formula & space group & theory & V/N [Å3/atom] \\
\hline
ScHfB & P-3m1 & r2SCAN & 17 \\